Calculated properties

Within r2SCAN, orthorhombic Sn5GaAu4 (Immm) is found to have a worst-axis resistivity scaling figure of merit ρ0 × λ of 20.7 ×10⁻¹⁶ Ω m².

ScIn (P4/mmm) was studied in r2SCAN, where its worst-axis resistivity scaling figure of merit ρ0 × λ equals 19.6 ×10⁻¹⁶ Ω m².

Within r2SCAN, Zr2PdAu3Al2 (P3m1) is found to have a worst-axis resistivity scaling figure of merit ρ0 × λ of 36.8 ×10⁻¹⁶ Ω m².

rhombohedral IrV3Hf2 (R-3m) was studied in r2SCAN, where its worst-axis resistivity scaling figure of merit ρ0 × λ equals 23.4 ×10⁻¹⁶ Ω m².

Within r2SCAN, monoclinic TaTi2ScN4 (P2/m) is found to have a worst-axis resistivity scaling figure of merit ρ0 × λ of 8.76 ×10⁻¹⁶ Ω m².

tetragonal FeTi2Zr (P4/mmm) was studied in r2SCAN, where its worst-axis resistivity scaling figure of merit ρ0 × λ equals 13.0 ×10⁻¹⁶ Ω m² and its transport spin polarization equals 11 %.

Within r2SCAN, orthorhombic NiSr2Si3 (Pmm2) is found to have a worst-axis resistivity scaling figure of merit ρ0 × λ of 33.4 ×10⁻¹⁶ Ω m².

orthorhombic Ti2Sc (Cmcm) was studied in r2SCAN, where its worst-axis resistivity scaling figure of merit ρ0 × λ equals 81.4 ×10⁻¹⁶ Ω m².

rhombohedral Fe9NbSc2 (R-3m) was studied in r2SCAN, where its worst-axis resistivity scaling figure of merit ρ0 × λ equals 21.9 ×10⁻¹⁶ Ω m² and its transport spin polarization equals 18 %.

Within r2SCAN+rVV10, monoclinic AuCoSb6 (C2/m) is found to have a worst-axis resistivity scaling figure of merit ρ0 × λ of 26.3 ×10⁻¹⁶ Ω m² and a transport spin polarization of 35 %.

Within r2SCAN, InTi3S6 (R-3) is found to have a worst-axis resistivity scaling figure of merit ρ0 × λ of 285 ×10⁻¹⁶ Ω m².

hexagonal NiNdP (P6_3/mmc) was studied in r2SCAN, where its worst-axis resistivity scaling figure of merit ρ0 × λ equals 31.1 ×10⁻¹⁶ Ω m².